{"compound": "InCo2Y4Ge4", "space_group": "C2/m, #12", "method": "DFT-r2SCAN", "net magnetic moment μ [μ_B/atom]": 0.0}
{"compound": "PdCaBaSi3", "space_group": "Fmmm, #69", "method": "DFT-r2SCAN", "interband ε2 averaged over 800–2500 nm": 19}
{"compound": "NiY2Ge3", "space_group": "Pmm2, #25", "method": "DFT-r2SCAN", "ωp [eV]": 3.45, "r.m.s. Fermi speed [×10⁵ m/s]": 4.66, "resistivity–mean free path product (ρλ) [×10⁻¹⁶ Ω m²]": 20.5, "ωp,min [eV]": 2.93, "largest intraband plasma frequency [eV]": 3.92, "best-axis ρλ [×10⁻¹⁶ Ω m²]": 17.2}
{"compound": "Am3LaN4", "space_group": "Cmmm, #65", "method": "DFT-r2SCAN", "ωp [eV]": 1.84, "r.m.s. Fermi speed [×10⁵ m/s]": 1.95, "resistivity–mean free path product (ρλ) [×10⁻¹⁶ Ω m²]": 30.3, "ωp,min [eV]": 1.39, "largest intraband plasma frequency [eV]": 2.25, "best-axis ρλ [×10⁻¹⁶ Ω m²]": 20.3}